DFT results

1. Al2Ti2O7 (space group Fd-3m): CHGNet 0.3.0 (machine-learned potential) volume of the unit cell (Z = 8) 883.1 Å³, volume per atom 10.04 Å³
2. MoTc$_6$Co (space group P$\bar{6}$m2): r²SCAN volume of the unit cell 111.5 Å³, number of atoms in the cell 8, volume per atom 13.94 Å³
3. ScSn$_2$TaO$_6$ (space group Pmm2): MACE-MPA-0 (machine-learned potential) volume of the unit cell (Z = 1) 146.4 Å³, volume per atom 14.64 Å³
4. Sc$_2$RuNi (space group P4/mmm): HSE volume of the unit cell 64.03 Å³, number of formula units Z 1
5. KHI$_2$ (space group C2/c): GGA-PBEsol volume of the unit cell 603.3 Å³, number of formula units Z 4, volume per atom 37.70 Å³
6. Cr2VO6 (space group Fdd2): r2SCAN+U volume of the unit cell (144 atoms) 1395 Å³
7. LaY$_3$Si$_4$ (space group Amm2): HISS+SOC volume of the unit cell 360.4 Å³, number of formula units Z 2
8. Fe$_5$Ni (space group R$\bar{3}$m): MACE-MPA-0 (machine-learned potential) volume of the unit cell (hexagonal axes, 18 atoms) 247.4 Å³
9. tetragonal YMn2Si2 (space group I4/mmm): PET-OMat-S (machine-learned potential) volume of the unit cell 156.4 Å³, number of atoms in the cell 10, volume per atom 15.64 Å³
10. La$_3$Pt$_2$Au$_3$ (space group Cmcm): r²SCAN volume of the unit cell (Z = 4) 773.8 Å³
11. TeSO$_6$ (space group R$\bar{3}$): r²SCAN volume of the unit cell (hexagonal axes) 227.3 Å³, number of formula units Z 3, volume per atom 9.470 Å³
12. antiperovskite Sr3SbN (space group Pm-3m): r²SCAN volume of the unit cell (5 atoms) 139.4 Å³
13. BaZn$_2$Sn$_2$ (space group P4/nmm): GGA-PBEsol volume of the unit cell (Z = 2) 247.0 Å³, volume per atom 24.70 Å³
14. CaMg$_2$S$_3$ (space group P$\bar{3}$m1): PET-MAD-S 1.6 (machine-learned potential) volume of the unit cell (Z = 1) 116.2 Å³
15. La$_2$Lu(BO$_3$)$_3$ (space group P2$_1$/c): r²SCAN volume of the unit cell 712.2 Å³, number of formula units Z 4
16. Hg$_5$STe$_4$ (space group R3m): GGA-PBE volume of the unit cell (hexagonal axes) 1053 Å³, number of formula units Z 3
17. Au$_3$Pb (space group Pmmn): PET-MAD-S 1.6 (machine-learned potential) volume of the unit cell 172.5 Å³, number of formula units Z 2
18. BaPbSe$_2$ (space group P4/mmm): r²SCAN volume of the unit cell 132.5 Å³, number of formula units Z 1
19. PtTeSe (space group P3m1): r2SCAN+rVV10 volume of the unit cell 67.95 Å³, number of formula units Z 1, volume per atom 22.65 Å³
20. NbNOF$_6$ (space group I2$_1$3): r2SCAN+rVV10 volume of the unit cell 974.2 Å³, number of formula units Z 8
21. Y$_4$In$_2$O$_9$ (space group P2$_1$/c): r²SCAN volume of the unit cell (60 atoms) 883.2 Å³, volume per atom 14.72 Å³
22. IrSi (space group Pm$\bar{3}$m): r²SCAN volume of the unit cell 26.61 Å³, number of formula units Z 1
23. AlSb (space group F-43m): r²SCAN volume of the unit cell (8 atoms) 236.4 Å³
24. BeGePSb (space group Cc): HSE volume of the unit cell 334.4 Å³, number of atoms in the cell 16